Calculated properties

BaEu<sub>4</sub>Cl<sub>10</sub> in I4/mmm, #139 was studied in PBE+U, where its conventional cell volume equals 894.3 Å³, its number of formula units Z equals 2 and its volume per atom equals 29.81 Å³.
GaAl<sub>2</sub>PN<sub>2</sub> in P3m1, #156 was studied in DFT-PBEsol, where its conventional cell volume equals 81.69 Å³ and its number of formula units Z equals 1.